| Formula | Symmetry | Method | Highest longitudinal-optic (LO) polar mode frequency [cm^-1] |
|---|---|---|---|
| SrS2O7 | P-1, #2 | r²SCAN | 1348 |
| Ba2ZnBiP | P21/m, #11 | r²SCAN and r²SCAN+rVV10 | 368 |
| cubic perovskite NdAlO3 | - | r²SCAN | 786 |
| wurtzite BeTe | P63mc, #186 | r²SCAN | 495 |
| tetragonal BiOI | - | r²SCAN and r²SCAN+rVV10 | 497 |
| LiAlSe2 | Pna21, #33 | r²SCAN | 421 |
| KPrF4 | Pnma, #62 | r²SCAN | 428 |
| Sr3Al2WO9 | P-3m1 | r²SCAN | 825 |